First-principles data

compound	symmetry	case	functional	color coordinate difference a* − b*
Mg$_{2}$Pd$_{2}$Sn	R-3m	-	DFT (r2SCAN)	4
BaCu2As2	I4/mmm	wavelength: 633, thickness: 10	DFT (r2SCAN)	-16